{"formula": "LiCoAl2", "sg": "Fm-3m", "xc": "PBEsol", "cell volume (16 atoms) [Å³]": 195.7, "volume per atom [Å³]": 12.23}
{"formula": "Ba2ZrTiO6", "sg": "P4/mmm", "xc": "PBE", "unit cell volume [Å³]": 140.9, "number of formula units Z": 1}
{"formula": "YHf2N", "sg": "Cmmm", "xc": "r2SCAN", "unit cell volume (8 atoms) [Å³]": 154.2, "volume per atom [Å³]": 19.28}
{"formula": "La6Zn4AlIn", "sg": "I4/mmm", "xc": "r²SCAN+SOC", "unit-cell volume [Å³]": 658.1, "number of atoms in the cell": 24}
{"formula": "Ta3VRh4", "sg": "I4/mmm", "xc": "r2SCAN", "unit-cell volume [Å³]": 241.6, "number of formula units Z": 2}
{"formula": "K2PbTe2", "sg": "P21/c", "xc": "r²SCAN+rVV10", "unit cell volume [Å³]": 795.2, "number of formula units Z": 4, "volume per atom [Å³]": 39.76}
{"formula": "CdSiN2", "sg": "R-3m", "xc": "PBEsol", "unit cell volume (hexagonal axes, Z = 3) [Å³]": 181.7}
{"formula": "Ba2SiO4", "sg": "P21/m", "xc": "r2SCAN", "volume of the unit cell (14 atoms) [Å³]": 248.5}
{"formula": "NiCuAl", "sg": "Imm2", "xc": "r2SCAN", "cell volume V (6 atoms) [Å³]": 70.55}
{"formula": "Ti3Mo2Pt", "sg": "P4/mmm", "xc": "HISS", "conventional cell volume (Z = 1) [Å³]": 92.56}
{"formula": "Pr2C2Te", "sg": "C2/c", "xc": "r2SCAN", "volume of the conventional unit cell [Å³]": 463.0, "number of formula units Z": 4, "volume per atom [Å³]": 23.15}
{"formula": "AgP2SbSe6", "sg": "C2", "xc": "MACE-MPA-0+D3(BJ) (machine-learned potential)", "cell volume (20 atoms) [Å³]": 503.6, "volume per atom [Å³]": 25.18}
{"formula": "Bi2Pd", "sg": "I4/mmm", "xc": "r²SCAN-L", "unit cell volume (Z = 2) [Å³]": 153.0}
{"formula": "NbPtSi", "sg": "Pnma", "xc": "PET-OMat-S (machine-learned potential)", "unit-cell volume [Å³]": 184.8, "number of formula units Z": 4}
{"formula": "HgAu2SiTeSe3", "sg": "Cm", "xc": "r²SCAN+rVV10", "unit-cell volume [Å³]": 411.5, "number of formula units Z": 2}
{"formula": "YScSe2", "sg": "R3m", "xc": "r2SCAN", "conventional cell volume (hexagonal axes, 12 atoms) [Å³]": 267.5, "volume per atom [Å³]": 22.30}
{"formula": "Ti2Au2AlTl", "sg": "P-4m2", "xc": "r2SCAN", "unit cell volume (Z = 1) [Å³]": 119.6}
{"formula": "Zr4P2SeS3", "sg": "Pm", "xc": "r²SCAN+D3(BJ)", "unit cell volume [Å³]": 211.9, "number of formula units Z": 1}
{"formula": "NbV3O8", "sg": "Cmmm", "xc": "MACE-MPA-0 (machine-learned potential)", "volume of the conventional unit cell (24 atoms) [Å³]": 263.9, "volume per atom [Å³]": 10.99}
{"formula": "Hf2CoNi2Si4", "sg": "Imm2", "xc": "SCAN", "cell volume (Z = 2) [Å³]": 270.8}
{"formula": "gamma-gallium monoselenide", "sg": "R3m", "xc": "rVV10", "volume of the unit cell (hexagonal axes) [Å³]": 307.5, "number of formula units Z": 6}
{"formula": "RuCoNi2Si8", "sg": "P4/mmm", "xc": "PET-OMat-S (machine-learned potential)", "conventional cell volume (Z = 1) [Å³]": 163.8, "volume per atom [Å³]": 13.65}
{"formula": "Mn4Fe2Si5Ge", "sg": "Imm2", "xc": "SevenNet-0 (machine-learned potential)", "unit cell volume [Å³]": 333.6, "number of formula units Z": 2, "volume per atom [Å³]": 13.90}
{"formula": "Li7Si3", "sg": "C2/m", "xc": "PBE", "unit-cell volume (Z = 4) [Å³]": 594.4}